Computed values

Crystal; Symmetry; Case; Theory; Defect formation energy E^f for a mid-gap Fermi level [eV]
HgCd2SeS2; Cmc21; selenium-on-sulfur antisite defect (SeS), under the most favorable growth conditions for the defect; r2SCAN+rVV10 with HSE06 band edges; 0.03